DFT results

ordered Ta1.5Nb1.5In [I4mm] by DFT-HSE06 -> unit cell volume (16 atoms) 299.3 Å³, volume per atom 18.71 Å³
CaZnO2 [R-3m] by LAK -> unit cell volume (hexagonal axes) 143.6 Å³, number of atoms in the cell 12